Ca2PdRuO6 (C2/m) by r²SCAN -> cell volume (Z = 2) 232.6 Å³
Al$_2$Ta$_3$Ti$_3$C$_4$ (P-3m1) by r²SCAN -> cell volume 155.5 Å³, number of atoms in the cell 12
Cu$_3$TeF$_8$ (C222) by PBEsol -> cell volume (Z = 2) 362.0 Å³, volume per atom 15.08 Å³
InAu$_4$Sc (C2/m) by r²SCAN -> cell volume (Z = 2) 224.4 Å³
TiMnF$_5$ (P-1) by r²SCAN -> cell volume (Z = 2) 179.5 Å³
Al$_2$Fe$_3$Ge (P6$_3$/mmc) by r²SCAN -> cell volume (12 atoms) 157.0 Å³, volume per atom 13.08 Å³
AgOF (P2$_1$/c) by r²SCAN -> cell volume 160.6 Å³, number of formula units Z 4
YNi (P63/mmc) by r²SCAN -> cell volume (4 atoms) 82.56 Å³, volume per atom 20.64 Å³